{"compound": "Fe2 Ir1 W1", "space_group": "P4/mmm, No. 123", "method": "DFT (r2SCAN)", "states at the Fermi level [per eV per atom]": 0.56}
{"compound": "As1 La2 Pt1", "space_group": "Cmcm, No. 63", "method": "r2SCAN+rVV10", "elastic constant (C44) [GPa]": 29.5, "elastic constant (C55) [GPa]": 54.9, "elastic constant (C66) [GPa]": 12.9}
{"compound": "Co1 Mn5 O12", "space_group": "C2/m, No. 12", "method": "r2SCAN+U+rVV10", "remark": "without LO-TO splitting", "highest zone-center phonon [cm-1]": 649}
{"compound": "Re2 Ti1 W1", "space_group": "Fm3̄m, No. 225", "system": "neutral vacancy on the Ti sublattice, Ti-rich conditions", "method": "DFT (LDA)", "formation energy [eV]": 4.45}